When Mg1 Nb4 O8 (space group No. 216) is calculated with DFT-r2SCAN, the volume of the conventional unit cell is 627.1 Å³ and the number of atoms in the cell is 52. We ran DFT-r2SCAN on L12 Fe3Pt and found that its unit cell volume (4 atoms) is 52.54 Å³. When Ir1 Ta1 Ti2 (space group No. 131) is calculated with HSEsol, the cell volume (Z = 2) is 125.0 Å³. We ran DFT-r2SCAN on silver tetrabromomercurate (Ag2HgBr4) (space group No. 82) and found that its unit cell volume (Z = 2) is 444.6 Å³ and its volume per atom is 31.76 Å³. When Ge2 Sn2 Y3 (space group No. 63) is calculated with DFT-r2SCAN, the conventional cell volume is 689.0 Å³ and the number of formula units Z is 4. When O12 Pu2 S3 (space group No. 15) is calculated with r2SCAN+U, the volume of the unit cell (Z = 4) is 1259 Å³. When Lu1 O4 S3 Sc3 (space group No. 38) is calculated with DFT-PBEsol, the cell volume V is 313.3 Å³ and the number of atoms in the cell is 22. We ran MACE-MPA-0 (machine-learned potential) on Pd1 Pt1 Si2 (space group No. 11) and found that its unit cell volume is 119.8 Å³, its number of atoms in the cell is 8 and its volume per atom is 14.98 Å³. We ran DFT-r2SCAN on In2 O7 Ti2 (space group No. 12) and found that its volume of the conventional unit cell (22 atoms) is 302.8 Å³ and its volume per atom is 13.76 Å³. We ran DFT-r2SCAN on Ag2 Al3 Ca3 Mg1 Tl6 (space group No. 22) and found that its volume of the conventional unit cell (Z = 4) is 1500 Å³ and its volume per atom is 25.00 Å³. When ordered Cd0.5Zn0.5Te (space group No. 122) is calculated with r2SCAN+rVV10, the conventional cell volume (16 atoms) is 502.6 Å³. When Al1 Cd2 (space group No. 139) is calculated with PET-OMat-S (machine-learned potential), the unit cell volume is 127.1 Å³ and the number of formula units Z is 2. We ran BEEF-vdW on As3 Hg2 Sb1 Sn2 (space group No. 5) and found that its volume of the unit cell (16 atoms) is 515.9 Å³ and its volume per atom is 32.25 Å³. We ran r2SCAN+rVV10 on SbS (space group P21/c) and found that its unit cell volume is 928.6 Å³, its number of formula units Z is 16 and its volume per atom is 29.02 Å³. We ran DFT-r2SCAN on Rb2CmTe3O12 (space group No. 12) and found that its volume of the unit cell (36 atoms) is 576.7 Å³. When 1T-niobium ditelluride is calculated with r2SCAN+D4, the volume of the conventional unit cell (3 atoms) is 82.77 Å³ and the volume per atom is 27.59 Å³. We ran HSE06+D3(BJ) on C46H54Si2 (space group No. 2) (remark: doubtful: the cell isn't fully relaxed) and found that its cell volume (Z = 1) is 943.0 Å³. When Al1 Au1 Mg1 (space group No. 216) is calculated with DFT-r2SCAN, the unit cell volume is 237.1 Å³ and the number of atoms in the cell is 12. When CoGe (space group F-43m) is calculated with r2SCAN+rVV10, the cell volume V (Z = 4) is 140.1 Å³. When Al2 Bi1 Sb1 Te4 (space group No. 10) is calculated with AM05, the unit cell volume is 216.8 Å³ and the number of atoms in the cell is 8. When cesium chromate (Cs2CrO4) (space group No. 62) is calculated with r2SCANh, the cell volume (28 atoms) is 593.9 Å³ and the volume per atom is 21.21 Å³. We ran DFT-PBEsol on chalcopyrite LiInSe2 (space group I-42d) and found that its unit cell volume (16 atoms) is 413.5 Å³. When Ba2 Mg1 S6 U1 (space group No. 225) is calculated with SevenNet-l3i5 (machine-learned potential), the unit cell volume is 1036 Å³ and the number of formula units Z is 4. We ran PBE+D3 on Li2H2SO5 (space group P21) and found that its volume of the conventional unit cell (Z = 2) is 201.7 Å³. We ran DFT-r2SCAN on La2 Na2 S1 Se3 (space group No. 8) and found that its volume of the unit cell is 445.3 Å³ and its number of atoms in the cell is 16. We ran DFT-r2SCAN on PbBiO2Br (space group P4/mmm) and found that its volume of the conventional unit cell is 207.2 Å³ and its number of formula units Z is 2. We ran DFT (LDA) on MoCrO5S (space group Pm) (remark: doubtful: it relaxed to a cell whose proportions differ from the given one's by over 8%) and found that its unit cell volume is 123.2 Å³ and its number of formula units Z is 1. When GaAlAsP (space group R3m) is calculated with r2SCAN+rVV10, the unit-cell volume (hexagonal axes, 12 atoms) is 257.0 Å³. When Ca1 O8 Rh3 Sr1 (space group No. 160) is calculated with DFT-PBEsol, the conventional cell volume (hexagonal axes, 39 atoms) is 507.9 Å³. We ran DFT-PBE on Ga1 H1 O2 (space group No. 205) and found that its cell volume (16 atoms) is 124.3 Å³. We ran DFT-r2SCAN on Cu1 Ga1 Sc1 Zn1 (space group No. 216) and found that its conventional cell volume is 241.6 Å³, its number of atoms in the cell is 16 and its volume per atom is 15.10 Å³. We ran optB88-vdW on iridium disulfide (IrS2) (space group No. 62) and found that its unit cell volume is 413.5 Å³, its number of formula units Z is 8 and its volume per atom is 17.23 Å³.